Calculated properties

Sr2CoTiO6 (space group Fm-3m) by r2SCAN+U -> principal EFG component Vzz at the Sr site 0.46 ×10²¹ V/m², quadrupole asymmetry parameter for strontium 0.01, magnitude of the Sr quadrupole coupling constant 3.40 MHz, highest nuclear quadrupole resonance frequency of strontium 0.566 MHz, principal EFG component Vzz at the Co site 13.2 ×10²¹ V/m², quadrupole asymmetry parameter for cobalt 0.01
LaCoGe (space group P4/nmm, #129), neutral Ge vacancy, 24-atom supercell, referenced to the pure elements by PBEsol -> energy of formation 3.5 eV